DFT results

Ga3In2Bi5 (space group I-4m2) by PBEsol -> lowest optical phonon frequency at Γ (imaginary shown as negative) 23.26 cm^-1
Hf2RhIn intermetallic (space group P4/mmm, #123) by r2SCAN -> Hf 5d projected DOS at the Fermi level (states/eV per Hf atom) 0.90, Rh 4d projected DOS at the Fermi level (states/eV per Rh atom) 0.47, In 5s projected DOS at the Fermi level (states/eV per In atom) 0.028, In 5p projected DOS at the Fermi level (states/eV per In atom) 0.18
YMoO3 (space group Pnma), start: r²SCAN by G0W0 from r2SCAN -> r2SCAN+G0W0 band gap 2.44 eV, minimum direct quasiparticle gap within a single spin channel (G_0W_0, r²SCAN starting point) 2.44 eV, energy separation between spin-up and spin-down conduction band edges from one-shot GW on r2SCAN 0.00 eV, spin splitting ΔE_VBM (G₀W₀/r²SCAN) 0.00 eV
ScGaAl2N4 (space group Cmmm), at 8 GPa by HSE06 -> theoretical energy band gap 3.47 eV
Pt2AuSn4 intermetallic (space group R-3m, #166), +2% biaxial strain in the (0001) plane by PET-OMat-S (machine-learned potential) -> cell volume per atom 23.4 Å³/atom
AlN(10-10)/Mo(110) by r2SCAN+rVV10 (remark: this method missed its lab check) -> bulk static dielectric constant of the film material along the film normal 7.74, bulk-crystal electronic permittivity of the film material in the film's out-of-plane direction 4.19
silver titanium chloride (Ag2TiCl6) (space group R-3, #148), on the lattice of Ag2ZrCl6 by RS-DDH -> theoretical energy band gap 2.99 eV
manganese vanadium oxide (MnV3O8) (space group Cm, #8) by r2SCAN+U -> logarithmic volume derivative of the magnetic moment 0.07, hydrostatic bulk modulus 143 GPa